a-SiN1.333, Se_N, site average; HSE06 (remark: this method failed its lab check in oxides; a learned potential made the glass; only 2 of 6 sites gave a value); effective correlation energy U (charge +1): 2.16 eV